compound & space group & method & remark & result \\
\hline
NiAs-type vanadium phosphide & - & r²SCAN & - & net moment per formula unit 0.00 μB \\
NbNiTe2 & Pmna & r²SCAN & - & total spin moment 0.00 μB per formula unit \\
Re₃PS₃ & P1̄, no. 2 & r²SCAN & - & net moment 0.00 μB/formula unit \\
VSnSe₄ & P2/m, no. 10 & LDA & another spin order may be lower & total magnetic moment per formula unit 0.64 μB \\
BaCrF6 & R-3 & HSE06 & another spin order may be lower & M_tot 2.0 μB per formula unit \\
VNb2TaO8 & Cmm2 & LAK & another spin order may be lower & M_tot 4.00 μB per formula unit \\
LaTeI & Pnma, no. 62 & r²SCAN & - & net moment per formula unit 0.00 μB \\
LiScCuZn & F4̄3m, no. 216 & GGA-PBE & - & magnetic moment 0.00 μB/formula unit \\
NaInGe & P4/nmm & r²SCAN & - & net moment 0.00 μB/formula unit \\
ZnMoO₄ (zinc molybdate) & P2/c, no. 13 & r²SCAN+U+rVV10 & - & total magnetic moment per formula unit 0.00 μB \\
MgGa₂SnN₄ & I4̄2m, no. 121 & r²SCAN & - & M_tot 0.00 μB per formula unit \\
NaBiMo2O6 & Fm-3m & r²SCAN & - & magnetic moment per formula unit 0.00 μB \\